Compound; Space group; Method; Remark; Result
CoSr2SbO6; #14; r2SCAN+U; -; magnetic moment 0.00 μB per formula unit
MnTiAsBi; #156; PBE+rVV10L; another spin order may be lower; magnetic moment 3.48 μB/formula unit
TaZrLaO6; #33; r2SCAN; -; total spin moment 0.00 μB per formula unit
BaRuO4; Pnma; r2SCAN; -; magnetic moment per formula unit 0.00 μB
Au3Cr; #221; optB86b-vdW+SOC; -; net moment per formula unit 4.46 μB
Mn7Ge; #225; MS2; another spin order may be lower; net magnetic moment 25.22 μB/formula unit
W3Mg2O8; #198; r2SCAN; -; net magnetic moment per formula unit 0.00 μB
chromium gallium carbide; #194; r2SCAN; -; total spin moment 0.00 μB per formula unit
TiMn2NbO8; Cmmm; r2SCAN; not the ground state; net moment per formula unit 7.00 μB
Cu13Al2SnS16; Pmm2; r2SCAN; -; magnetic moment per formula unit 0.00 μB
famatinite (Cu3SbS4); -; r2SCAN+rVV10; -; magnetic moment 0.00 μB per formula unit
hexagonal europium(III) chloride; -; r2SCAN; -; magnetic moment 6.00 μB/formula unit
ScTe3; #63; r2SCAN+D4; -; magnetic moment 0.00 μB/formula unit
BaGa2MoS6; P21; r2SCAN; -; net moment 0.00 μB per formula unit
AlCaGeH; #156; PBE; -; magnetic moment 0.00 μB per formula unit
AlNiCoTi; #99; r2SCAN; another spin order may be lower; total magnetic moment 1.28 μB/formula unit